DFT results

Crystal	Space group	Theory	States at the Fermi level [per eV per atom]
tantalum tin silicide Ta5Sn2Si	I4/mcm, no. 140	r²SCAN	0.43